Simulation summary

## orthorhombic Zr3RuO(021) surface (Cmcm), top layer a half layer of O, then Zr
r2SCAN results
work function: 3.8 eV

## Ni2Al5, thin film exposing the (001) face, about 10 Å thick, with Ga for the outermost Al
r2SCAN results
work function: 4.6 eV

## InSb-IV (Cmcm), (001) surface, ending in Sb over In
r2SCAN+rVV10 results
work function: 4.6 eV
observed: InSb (zincblende, F-43m): work function 4.8 eV (300 K)

## tetragonal Zn11Pb(110) surface (I4_1/amd)
r2SCAN results
work function: 4.1 eV

## monoclinic NbW4(100) surface (C2/m), 6.5 Å film
HSE03 results
work function: 4.3 eV

## tetragonal Ba4SrO4(101) surface (I4/m)
r2SCAN results
work function: 2.4 eV

## Sc2HfAlC (P4/mmm), (101) surface, ending in ScHf over ScAlC
r2SCAN results
work function: 3.2 eV

## FeCoSn4 (I422), (110) surface, ending in half a plane of Sn over Sn and FeCo
r2SCAN results
work function: 4.6 eV

## tetragonal Tm2CdIn5(113) surface (P4/mmm)
r2SCAN results
work function: 3.9 eV

## monoclinic Zr4ZnIn(110) surface (C2/m), 14.5 Å film
HSE06 results
work function: 3.7 eV

## tetragonal MoPt2Ag(110) surface (P4/mmm), 3.9 Å film
HSE06 results
work function: 4.9 eV

## orthorhombic YRh3Si2(110) surface (Imma), top layer Si, then Rh
r2SCAN results
work function: 4.8 eV

## InSb2Se, free-standing 2D crystal, two layers, turned 180°, Sb over Se
r2SCAN+D3(BJ) results
remark: doubtful
work function: 5.3 eV

## blue gold (AuIn2), (311) surface, 9.9 Å film
HSE06 results
work function: 4.3 eV

## La7Pd3 (P63mc), (0001) surface, ending in 3 Pd over 3 La
r2SCAN results
work function: 3.3 eV

## B20 ReSi(201) surface
r2SCAN results
work function: 4.8 eV

## triclinic ordered W0.5Mo0.5O2(1-10) surface (P-1)
r2SCAN results
work function: 5.0 eV

## monoclinic Ca5Au2(110) surface (C2/c), top layer Ca, then Au
r2SCAN results
work function: 2.8 eV

## LaScSi (I4/mmm), (101) surface, ending in Si over Sc
r2SCAN results
work function: 4.2 eV

## trigonal Nb7S8(0001) surface (P3m1), top layer S, then 3 Nb
r2SCAN results
work function: 4.5 eV

## orthorhombic Ta3Mo5(011) surface (Immm), top layer Mo, then Mo, Ta, Mo and Ta
r2SCAN results
work function: 4.3 eV

## Cu2CdGeTe2Se2 (Fmm2), (111) surface, ending in half a plane of Se over Cd
r2SCAN+rVV10 results
work function: 5.0 eV

## Nb3N2 (R-3c), (01-12) surface
r2SCAN results
work function: 3.3 eV

## tetragonal BaAgInGe2(001) surface (I-4m2), top layer a half layer of Ba, then Ge
r2SCAN results
work function: 2.3 eV

## monoclinic ScHf2N3(131) surface (C2/m)
r2SCAN+rVV10 results
work function: 2.0 eV

## Sc3Cu4Au (P4/mmm), (113) surface
r2SCAN results
work function: 3.1 eV

## CrB-type VB(010) surface
PBEsol results
work function: 3.9 eV

## tetragonal AuPb3(001) surface (I-42m)
r2SCAN+rVV10 results
work function: 3.8 eV

## orthorhombic Sr3In5(100) surface (Cmcm), top layer Sr3In5, then Sr3In5
r2SCAN results
work function: 3.4 eV

## tetragonal NbMo7(101) surface (P4/mmm), top layer a half layer of Mo, then NbMo
r2SCAN results
work function: 3.8 eV

## tetragonal ordered Hf0.6Zr0.4C(110) surface (I4/mmm), 9.3 Å film
vdW-DF3-opt1 results
work function: 4.2 eV

## orthorhombic LaIr2Si(010) surface (Cmcm), top layer Ir, then La
r2SCAN results
work function: 3.8 eV